Simulation summary

Crystal	Space group	Functional	Result
Ca3PbGa4O10	P1	MACE-MPA-0+D3(BJ) (machine-learned potential)	formation energy per atom -2.4 eV atom⁻¹
infinite-layer barium cuprate	-	r2SCAN+U	calculated minimum direct energy gap 1.03 eV